DFT results

Task: estimate the DFT (PBE) result for orthorhombic Cs$_{2}$AgBi (space group Cmcm, #63).
Answer: unit cell volume (16 atoms) 737.3 Å³

Task: estimate the vdW-DF2 result for MgHg3S2Te2 (space group R3m).
Answer: unit cell volume (hexagonal axes) 815.0 Å³ and number of formula units Z 3

Q: What does DFT (PBE) give for TaCrN2 (space group Imm2)?
A: The unit cell volume (8 atoms) is 77.62 Å³ and the volume per atom is 9.702 Å³.

Q: What does HSE12+SOC give for orthorhombic LaPdPb$_{2}$ (space group Cmcm, #63)?
A: The unit cell volume (16 atoms) is 429.5 Å³.

Q: What does r²SCAN+rVV10 give for monoclinic KBiMgS$_{3}$ (space group P2$_{1}$/m, #11)?
A: The unit cell volume is 336.8 Å³ and the number of atoms in the cell is 12.

Task: estimate the MEAM (force field) result for Mn14CrCo (space group P4/mmm).
Answer: unit cell volume (Z = 1) 197.8 Å³ and volume per atom 12.36 Å³

Q: What does HSE06 hybrid DFT give for cubic NbMnPtAl (space group F$\bar{4}$3m, #216)?
A: The unit cell volume (Z = 4) is 254.2 Å³ and the volume per atom is 15.89 Å³.

Q: What does r2SCAN meta-GGA give for monoclinic AgPd$_{4}$O$_{8}$ (space group C2/m, #12)?
A: The unit cell volume (26 atoms) is 361.9 Å³.

Q: What does optB88-vdW give for hexagonal MoVTe$_{4}$ (space group P$\bar{6}$m2, #187)?
A: The unit cell volume is 161.1 Å³ and the number of formula units Z is 1.

Task: estimate the rVV10 result for rhombohedral PtNi$_{3}$O$_{6}$ (space group R3, #146) (remark: not the ground state).
Answer: unit cell volume (hexagonal axes, 30 atoms) 304.4 Å³

Task: estimate the DFT-LDA result for K2NO8I (space group I-4m2).
Answer: unit cell volume 368.2 Å³ and number of formula units Z 2

Task: estimate the DFT (PBEsol) result for Ca2CdO3 (space group Immm).
Answer: unit cell volume (12 atoms) 159.2 Å³

Task: estimate the PET-OMAD-S+D3(BJ) (machine-learned potential) result for tetragonal KLi$_{2}$BN$_{2}$ (space group I4/mmm, #139).
Answer: unit cell volume 131.8 Å³ and number of atoms in the cell 12

Task: estimate the GFN1-xTB (tight binding) result for monoclinic ordered Sn$_{0.125}$Si$_{0.875}$ (space group Cm, #8).
Answer: unit cell volume 368.0 Å³ and number of atoms in the cell 16

Task: estimate the EAM (force field) result for 3C-elemental silver.
Answer: unit cell volume (4 atoms) 68.40 Å³ and volume per atom 17.10 Å³

Task: estimate the BEEF-vdW result for Ga4P2SbAs (space group Pm).
Answer: unit cell volume 191.9 Å³ and number of formula units Z 1